Ge/SiGe (75% Ge) interface grown on Ge0.875Sn0.125(001)
functional: HSE06 + SOC
conduction band lineup (second layer measured from the first layer): -0.0536 eV
valence band lineup (first layer measured from the second layer): 0.119 eV
calculated band gap E_g of the first layer: 0.401 eV
calculated band gap E_g of the second layer: 0.467 eV

In0.125Al0.5Ga0.375Sb/In0.125Al0.875As0.375Sb0.625 interface grown on InAs(001)
functional: HSE06 + SOC
conduction band lineup (second layer measured from the first layer): -0.098 eV
valence band lineup (first layer measured from the second layer): 0.393 eV
calculated band gap E_g of the first layer: 1.132 eV
calculated band gap E_g of the second layer: 1.427 eV

InGaAs (56.25% In)/InGaP (68.75% In) interface grown on InP(001)
functional: HSE06 + SOC
conduction band lineup (second layer measured from the first layer): 0.407 eV
valence band lineup (first layer measured from the second layer): 0.321 eV
calculated band gap E_g of the first layer: 0.601 eV
calculated band gap E_g of the second layer: 1.33 eV

AlPSb (31.25% Sb)/AlAs interface grown on AlAs(001)
functional: HSE06 + SOC
conduction band lineup (second layer measured from the first layer): 0.150 eV
valence band lineup (first layer measured from the second layer): 0.397 eV
calculated band gap E_g of the first layer: 1.446 eV
calculated band gap E_g of the second layer: 1.992 eV

Si/Ge0.96875Sn0.03125 on Si0.955Ge0.045(001)
functional: HSE06 + SOC
conduction band lineup (second layer measured from the first layer): 0.406 eV
valence band lineup (first layer measured from the second layer): -1.11 eV
calculated band gap E_g of the first layer: 1.09 eV
calculated band gap E_g of the second layer: 0.393 eV

AlGaSb (31.25% Al)/InAsSb (31.25% Sb) interface grown on InAs(001)
functional: HSE06 + SOC
conduction band lineup (second layer measured from the first layer): -1.122 eV
calculated band gap E_g of the first layer: 0.996 eV

Si0.96875Sn0.03125/Si0.65625Ge0.34375 on Si0.5Ge0.5(110)
functional: HSE06 + SOC
conduction band lineup (second layer measured from the first layer): 0.173 eV
valence band lineup (first layer measured from the second layer): -0.134 eV
calculated band gap E_g of the first layer: 0.963 eV
calculated band gap E_g of the second layer: 1.00 eV

NaTaO3/Sr0.5Ca0.5Sn0.25Ti0.75O3 on NaTaO3(001)
functional: a dielectric-dependent hybrid + SOC
remark: this method failed a lab check: barrier for electrons
conduction band lineup (second layer measured from the first layer): -0.175 eV

GaAs/InGaP (43.75% In) interface grown on Al0.25Ga0.75As(001)
functional: HSE06 + SOC
conduction band lineup (second layer measured from the first layer): 0.192 eV
valence band lineup (first layer measured from the second layer): 0.459 eV
calculated band gap E_g of the first layer: 1.295 eV
calculated band gap E_g of the second layer: 1.945 eV

SrZrO3/YInO3 interface grown on SrZrO3(001)
functional: a dielectric-dependent hybrid + SOC
remark: this method failed a lab check: barrier for electrons
conduction band lineup (second layer measured from the first layer): -0.595 eV

In0.25Ga0.75As/Ge on Ge(110)
functional: HSE06 + SOC
remark: this method failed a lab check: barrier for electrons
conduction band lineup (second layer measured from the first layer): 0.169 eV

CdMgS (12.5% Cd)/Hg0.125Cd0.6875Mg0.1875S interface grown on InP(001)
functional: HSE06 + SOC
conduction band lineup (second layer measured from the first layer): -1.168 eV
valence band lineup (first layer measured from the second layer): -0.520 eV
calculated band gap E_g of the first layer: 3.832 eV
calculated band gap E_g of the second layer: 2.145 eV